Calculated properties

| formula | symmetry | functional | result |
|---|---|---|---|
| spinel Fe2MnO4 | #227 | HSE06 | unit cell volume (56 atoms) 616.0 Å³ |
| Dy2PrFe3Ga | Cmcm | PBE | unit cell volume (28 atoms) 560.6 Å³ |
| La2Ga2In2O | I4/mmm | HSEsol | unit cell volume 330.8 Å³; number of atoms in the cell 14 |
| AlGaInN3 | #4 | PBEsol | unit cell volume (Z = 2) 146.5 Å³ |
| Co9Mo2V | #164 | SevenNet-l3i5 (machine-learned potential) | unit cell volume 136.5 Å³; number of atoms in the cell 12 |
| Rb2TeBr2Cl4 | #87 | r2SCAN+rVV10 | unit cell volume (18 atoms) 555.8 Å³ |
| CdSbS2Cl | #12 | SOGGA | unit cell volume 453.2 Å³; number of atoms in the cell 20; volume per atom 22.66 Å³ |
| ZrTaCH | P-3m1 | PBE | unit cell volume 95.20 Å³; number of atoms in the cell 8; volume per atom 11.90 Å³ |
| BeKSb | #129 | HSE06 | unit cell volume 154.3 Å³; number of formula units Z 2 |
| Os2KS6 | #227 | MACE-MPA-0 (machine-learned potential) | unit cell volume (72 atoms) 1677 Å³ |
| LaLi3PAs | #156 | SevenNet-0 (machine-learned potential) | unit cell volume (6 atoms) 112.8 Å³; volume per atom 18.80 Å³ |
| Sn3Sb2Se6 | #162 | LDA | unit cell volume (Z = 1) 299.9 Å³; volume per atom 27.26 Å³ |